First-principles data

Compound, Symmetry, Theory, 900 K thermoelectric power (TEP) without doping [μV/K]
AgScS2, "P-3m1, #164", HSE06 + SOC, 169